Computed values

[r²SCAN+rVV10] barium cerium zirconium sulfide (Ba2CeZrS6) [P2_1/c, #14]: E_above_hull = 10 meV atom⁻¹, cohesive energy E_c = 5.52 eV atom⁻¹, D_calc = 4.36 g cm⁻³